Hf4N5 (space group I4/m) by r²SCAN -> mass density 11.53 g/cc, energy above the convex hull of competing phases 32 meV per atom, cohesive energy per atom 7.34 eV atom⁻¹, D(E_F) 0.16 per eV per atom
CaNb₂O₈Th (space group C2) by r²SCAN -> mass density 6.22 g/cc, energy above the convex hull of competing phases 1 meV per atom, cohesive energy per atom 7.03 eV atom⁻¹ [measured: CaNb2O8Th (monoclinic, C2/c): density 6.18 g/cm³ (powder)]
GaGeKSSe₃ (space group P1) by r²SCAN -> mass density 3.697 g/cc, average nearest-neighbor distance ⟨d_NN⟩ 2.426 Å, lattice constant a 6.405 Å, lattice parameter b 6.473 Å, cell length c 6.521 Å, average nearest-neighbor distance around S (CN = 2) 2.267 Å
CaO3 (space group Aea2) by r²SCAN -> mass density 3.03 g/cc, energy above the convex hull of competing phases 89 meV per atom, cohesive energy per atom 4.19 eV atom⁻¹
Ce₂Co₃N₂P₂ (space group P4/nmm) by r2SCAN+rVV10 -> mass density 7.59 g/cc, energy above the convex hull of competing phases 23 meV per atom, cohesive energy per atom 5.64 eV atom⁻¹, D(E_F) 0.71 per eV per atom
a-GeSbTeS (atomic ratio Ge:Sb:Te:S = 7:10:70:13) by r2SCAN+rVV10 (remark: a learned potential made the glass) -> ρ 5.348 g/cc, Young's modulus 19.649 GPa, average number of nearest neighbors per atom 2.383, mean bond distance 2.718 Å, formation energy per atom 0.029 eV atom⁻¹
Mn₃O₁₁Ta₆ (space group P3̄m1) by r2SCAN+U -> mass density 9.67 g/cc, energy above the convex hull of competing phases 28 meV per atom
B₃Fe₅ (space group I4/mcm) by r²SCAN -> mass density 7.22 g/cc, cohesive energy per atom 5.48 eV atom⁻¹, D(E_F) 0.456 per eV per atom